At the r2SCAN+U+rVV10 level, PdCu2Br8 (C2/m, No. 12) shows a magnetic moment per atom of 0.00 Bohr magnetons per atom.
At the r²SCAN level, Mo3B4 (Immm, No. 71) shows a magnetic moment per atom of 0.00 Bohr magnetons per atom.
According to r²SCAN, chromium dinitride (P-6m2, No. 187) has a magnetic moment per atom of 0.00 Bohr magnetons per atom.
At the r²SCAN level, Pd2Sr6N (P2_1/c, No. 14) shows a magnetic moment per atom of 0.05 Bohr magnetons per atom.
At the r²SCAN level, RhV2Ti2 (I4/mmm, No. 139) shows a magnetic moment per atom of 0.00 Bohr magnetons per atom.
According to HSE, CoAg2GeSe4 (Pmn2_1, No. 31) (uudd state) has a magnetic moment per atom of 0.00 Bohr magnetons per atom.
According to r²SCAN, Al2CuPt2CrTi2 (P-4m2, No. 115) has a magnetic moment per atom of 0.00 Bohr magnetons per atom.
According to PBEsol+SOC, Al2GaFe3 (P4/mmm, No. 123) has a magnetic moment per atom of 0.34 Bohr magnetons per atom.
According to r²SCAN, U2Cu4As5 (I4/mmm) has a magnetic moment per atom of 0.39 Bohr magnetons per atom.
At the r²SCAN level, Cr3CoB3 (Cmcm) shows a magnetic moment per atom of 0.00 Bohr magnetons per atom.
At the r2SCAN+rVV10 level, CH3EuO7S (P4_3, No. 78) shows a magnetic moment per atom of 0.46 Bohr magnetons per atom.
According to r²SCAN, ZnCoMg (P4_122, No. 91) has a magnetic moment per atom of 0.00 Bohr magnetons per atom.